Calculated properties

Sc5S6 (space group C2/m) by DFT-r2SCAN -> net magnetic moment 0.00 μB/formula unit
BaSnRuO5 (space group Pbam) by DFT-r2SCAN -> total spin moment 0.00 μB/formula unit